lithium calcium aluminum fluoride (LiCAF)
functional: DFT (r2SCAN)
net moment: 0.00 μB per formula unit

Bi2FeAlO6 (R3, no. 146)
functional: DFT (PBE)
remark: other calculations of this phase find no net moment
total spin moment: 5.0 μB per formula unit

La2Gd2Si2O7S3 (I41/amd, no. 141)
functional: DFT (r2SCAN)
remark: the magnetic order is undecided
net magnetic moment per formula unit: 0.00 μB

AgSnBr3 (R3c)
functional: r²SCAN+rVV10
magnetic moment: 0.00 μB/formula unit

ScWC2 (R-3m, no. 166)
functional: DFT (r2SCAN)
net magnetic moment: 0.00 μB/formula unit

HfGeTe (P4/nmm, no. 129)
functional: r²SCAN+D4
magnetic moment: 0.00 μB/formula unit

Ca2Sb2Te5 (P-3m1, no. 164)
functional: r²SCAN+rVV10
magnetic moment per formula unit: 0.00 μB

Na2(CO2)(C2O4) (C2/c, no. 15)
functional: DFT (PBEsol)
magnetic moment: 0.00 μB per formula unit

LaRhO3 (lanthanum rhodate) (Pnma, no. 62)
functional: DFT (PBEsol)
net magnetic moment: 0.00 μB/formula unit

Rh8CoNi (P2/m)
functional: WC
remark: another spin order may be lower
net moment: 2.70 μB per formula unit

LaScRu2O6 (R3, no. 146)
functional: DFT (PBEsol)
remark: another spin order may be lower
magnetic moment: 1.98 μB/formula unit

copper aluminate spinel
functional: DFT (PBE)
net moment per formula unit: 1.00 μB

MoZr3O8 (C222, no. 21)
functional: DFT-LDA
remark: another spin order may be lower
total magnetic moment: 1.94 μB/formula unit

BaYZrPdAu (Cmcm, no. 63)
functional: DFT (r2SCAN)
total magnetic moment per formula unit: 0.00 μB

ThFe4P2 (Pnnm, no. 58)
functional: DFT (r2SCAN)
net magnetic moment: 0.00 μB per formula unit

Ni5Au (P4/mmm)
functional: BEEF-vdW
remark: another spin order may be lower
net moment per formula unit: 3.00 μB

MnCoSn4 (P4/nbm, no. 125)
functional: DFT (r2SCAN)
net magnetic moment: 4.85 μB/formula unit

Li2SiN2 (P-3m1, no. 164)
functional: hybrid DFT (HSE06)
total spin moment: 0.00 μB per formula unit

hexagonal InGaO3 (P63/mmc, no. 194)
functional: DFT (r2SCAN)
total magnetic moment per formula unit: 0.00 μB

Tm3Ni2In4 (P-3m1, no. 164)
functional: DFT (r2SCAN)
remark: 4f moments left out
total magnetic moment: 0.00 μB per formula unit

WCrO6 (P4/mmm, no. 123)
functional: PBEsol+U
total magnetic moment: 0.19 μB per formula unit

ε-NiIn (P6/mmm)
functional: DFT (r2SCAN)
magnetic moment: 0.00 μB per formula unit

MgCoO2 (P4/mmm, no. 123)
functional: DFT (PBEsol)
remark: not the ground state
magnetic moment: 2.23 μB per formula unit

NaUI4 (C2/m)
functional: r²SCAN+rVV10
total spin moment per formula unit: 3.0 μB

CePdAs (P63/mmc)
functional: HISS
net magnetic moment: 1.01 μB per formula unit

Sc2Mg3Tl3 (Pmmm, no. 47)
functional: DFT (r2SCAN)
magnetic moment per formula unit: 0.00 μB

Sr3Ga2TiO8 (Pm, no. 6)
functional: DFT (r2SCAN)
magnetic moment: 0.00 μB per formula unit

TaNbSe3 (P21/m, no. 11)
functional: DFT (r2SCAN)
magnetic moment: 0.00 μB per formula unit

MnFe2Pd (Fm-3m, no. 225)
functional: DFT (r2SCAN)
total magnetic moment: 10.1 μB/formula unit

full-Heusler Ni2MnSn
functional: DFT (PBEsol)
magnetic moment: 4.02 μB/formula unit

KNa2CuO2 (I4mm, no. 107)
functional: r²SCAN+rVV10
net magnetic moment per formula unit: 0.00 μB

Ce2Mn2Fe15 (R-3m, no. 166)
functional: DFT (PBE)
total spin moment per formula unit: 27.08 μB